| Crystal | Space group | Case | Functional | Remark | Result |
|---|---|---|---|---|---|
| Ba3CaGe2O6 | P-3m1 | holes | HSE06 + spin-orbit coupling | - | Seebeck coefficient at 300 K (doping 1e+18 per cm³) 494 μV/K; Seebeck coefficient at 300 K (doping 1e+19 per cm³) 298 μV/K; Seebeck coefficient at 300 K (doping 1e+20 per cm³) 126 μV/K; Seebeck coefficient at 300 K (doping 1e+21 per cm³) 34 μV/K |
| monoclinic C₁₈H₆F₆N₂O₄ | P2₁/c | missing hydrogen atom, 4e Wyckoff site, (x, y, z) = (0.23, 0.73, 0.07) | r2SCAN+rVV10 with HSE06 band edges | further charges may be stable | unpaired electrons (charge 0) 1 |
| Zn4MnTe4Se | I-4 | - | r2SCAN+rVV10 | - | electrons per atom (filled shells, Zn 3d) 10; band centre from the valence band top (filled shells, Zn 3d) -6.82 eV; electrons per atom (filled shells, Mn 3d) 5.4; band centre from the valence band top (filled shells, Mn 3d) -2.96 eV; electrons per atom (filled shells, Te 5s) 1.9; band centre from the valence band top (filled shells, Te 5s) -11.04 eV |
| Ni3Pt5 | P4/mmm | - | DFT (r2SCAN) | - | formation energy -0.12 eV per atom |